Simulation summary

Q: What does r²SCAN+rVV10 give for Ir(001) deposited on LaAlO$_{3}$(10$\bar{1}$0) (rhombohedral perovskite structure) (remark: this method failed a lab check: a work of adhesion's change between two substrates)?
A: The reversible work per unit area to separate the interface into two free surfaces is 1.36 J/m^2, the W$_{ad}$ (capped at 2γ_metal) is 1.36 J/m^2 and the equilibrium contact angle is 128 degrees.

Task: estimate the r2SCAN result for Ti2Ta2Ir (I4/mmm).
Answer: average atomic basin volume of titanium from Bader analysis 10.2 Å3, average atomic basin volume of tantalum from Bader analysis 19.3 Å3 and average atomic basin volume of iridium from Bader analysis 22.9 Å3

Task: estimate the r²SCAN+U result for NaTl$_{2}$TiF$_{6}$ (I4/mmm).
Answer: shortest Ti–F bond length 1.93 Å, shortest Na–F bond length 2.26 Å and shortest Tl–F bond length 3.00 Å

Task: estimate the r2SCAN result for LaCu$_{8}$Zn$_{4}$ (I4/mmm).
Answer: D(E$_{F}$) 0.42 per eV per atom

Task: estimate the r²SCAN+U result for Sr$_{2}$FeAlO$_{5}$ (Ima2).
Answer: modulus of rigidity 65 GPa and Young's modulus 167 GPa

Task: estimate the r2SCAN result for Y$_{3}$IrIn$_{3}$Si$_{2}$ (P$\bar{6}$2m).
Answer: real dielectric function ε$_{1}$(633 nm) 10 and imaginary dielectric function ε$_{2}$(633 nm) 22

Q: What does r2SCAN give for Sr$_{2}$CdPuO$_{6}$ (P2$_{1}$/c)?
A: The conduction-band density-of-states effective mass is 8.0 m0, the effective DOS N$_{c}$ (T = 300 K) is 5.7e+20 per cm³, the gap to the next-higher conduction band in the same spin channel is 0.00 eV, the valence-band hole effective mass is 11 m0, the DOS effective mass m*$_{DOS}$ (holes) is 9.3 m0 and the effective valence band density of states (300 K) is 7.1e+20 per cm³.

Task: estimate the r²SCAN+U result for olivine FePO4 (Pnma).
Answer: averaged Fe self-IFC 257 N/m, averaged P self-IFC 974 N/m and averaged O self-IFC 346 N/m